Simulation summary

[MACE-MPA-0+D3(BJ) (machine-learned potential)] SnPtS3Se (space group Cm), +3% axial strain in the [001] direction: minimum optical phonon frequency ω_min at the Γ point (imaginary modes negative) = 85.82 cm^-1
[rVV10] 1T-niobium ditelluride, -1% axial strain in the [1-100] direction: minimum optical phonon frequency ω_min at the Γ point (imaginary modes negative) = 103.4 cm^-1
[r2SCAN] MgZn3S4 (space group Amm2): minimum optical phonon frequency ω_min at the Γ point (imaginary modes negative) = 32.96 cm^-1, isotropic average of the lattice thermal conductivity tensor at room temperature = 10.40 W/m·K, average lattice thermal conductivity of the isotopically pure crystal at room temperature = 10.72 W/m·K
[r2SCAN] Fr2LuAgBr6 (space group Fm-3m): minimum optical phonon frequency ω_min at the Γ point (imaginary modes negative) = 26.02 cm^-1, ε∞ (isotropic average) = 3.435, directionally averaged long-wavelength refractive index = 1.853, refractive index difference ne − no = 0.000